Calculated properties

Crystal  Symmetry  Functional  Optical reflectivity R at 450 nm [%]  Optical reflectivity R at 550 nm [%]  Optical reflectivity R at 633 nm [%]  Optical reflectivity R at 650 nm [%]
Pt6La2Ge  C2/m  r2SCAN meta-GGA  50  53  58  58